First-principles data

stannite Cu2CdSiTe4, As dopant on a Cd site, substituted fraction x = 1/4; LDA (remark: doubtful); net spin moment of the cell 0.000 μB; largest spin moment on one atom 0.000 μB
monoclinic HfBr2I2 (P2/c), neutral Br-site vacancy, 30-atom simulation cell; r2SCAN+D3(BJ); net spin moment of the cell 1 μB; largest spin moment on one atom 0.278 μB